First-principles data

Calculations on Pd$_{8}$Ga (I4/mmm) with PET-MAD-S 1.6 (machine-learned potential) yield a lowest q = 0 optical phonon frequency ν$_{opt}$ (minus sign if imaginary) of 101.7 cm-1.